Calculated properties

CaCuSi$_{2}$ in Cmcm by r²SCAN → unit-cell volume 279.4 Å³, number of formula units Z 4, volume per atom 17.46 Å³
CuZnO$_{2}$ in P3m1 by SOGGA → unit-cell volume (4 atoms) 45.83 Å³, volume per atom 11.46 Å³
ZrVNbSb in I4/mmm by HSE → cell volume 296.0 Å³, number of atoms in the cell 16
Mg$_{2}$V$_{2}$O$_{7}$ in C2/m by LDA → volume of the unit cell 259.6 Å³, number of atoms in the cell 22
CsRbMgHg$_{2}$Te$_{4}$ in Ima2 by r2SCAN+rVV10 → cell volume 1337 Å³, number of atoms in the cell 36
CrFe$_{5}$Pt in R3m by r²SCAN (remark: doubtful) → cell volume (hexagonal axes, Z = 3) 269.4 Å³
Cs$_{3}$Ru$_{2}$I$_{9}$ in R3m by r2SCAN+rVV10 → volume of the conventional unit cell (hexagonal axes, 42 atoms) 1641 Å³, volume per atom 39.06 Å³
Nb$_{2}$Mo$_{2}$SSe$_{7}$ in P3m1 by PBE+D3(BJ) → unit-cell volume 240.8 Å³, number of formula units Z 1, volume per atom 20.06 Å³
Ag$_{3}$Ni$_{2}$F$_{7}$ in P$\bar{1}$ by r2SCAN+U → volume of the conventional unit cell (Z = 1) 168.8 Å³
CdTe by Stillinger-Weber (force field) → cell volume (Z = 4) 271.8 Å³
RbPtO6I in P312 by GGA-PBEsol → unit cell volume 148.8 Å³, number of formula units Z 1
NiPtSi$_{2}$ in Pmn2$_{1}$ by HSE → unit cell volume (8 atoms) 107.7 Å³, volume per atom 13.46 Å³
EuAu in Cmcm by PET-OMat-S (machine-learned potential) → unit cell volume (Z = 4) 223.1 Å³
Mg$_{8}$S$_{6}$SeTe in Cm by GGA-PBEsol → unit cell volume (32 atoms) 771.8 Å³
K$_{2}$PdS$_{2}$ in Cmc2$_{1}$ by r²SCAN → volume of the conventional unit cell 498.2 Å³, number of formula units Z 4
C15 ZrNi$_{2}$ by MACE-MPA-0 (machine-learned potential) → unit cell volume (24 atoms) 335.7 Å³
Nb$_{2}$TiVO$_{8}$ in Cmmm by r²SCAN → unit-cell volume 266.5 Å³, number of atoms in the cell 24
TiNb$_{2}$B$_{2}$ in P4/mbm by GGA-PBEsol → volume of the conventional unit cell (Z = 2) 120.1 Å³
Zn$_{4}$Ag$_{4}$Ge in I4/mmm by r²SCAN → unit cell volume 287.9 Å³, number of formula units Z 2
Cu2Ge in P4/nmm by r²SCAN → cell volume (Z = 2) 81.30 Å³
Ge$_{2}$Si$_{3}$C$_{3}$ in P3m1 by r2SCAN+SOC → cell volume (Z = 1) 103.2 Å³
Au$_{3}$Ag$_{2}$Sn in C2/m by GGA-PBEsol → unit-cell volume 214.9 Å³, number of atoms in the cell 12, volume per atom 17.91 Å³
ZnHgSe$_{2}$ in P2$_{1}$/m by rev-vdW-DF2 → volume of the unit cell (8 atoms) 209.6 Å³
RhCu$_{8}$ in I4/mmm by GFN1-xTB (tight binding) → cell volume V (Z = 2) 249.6 Å³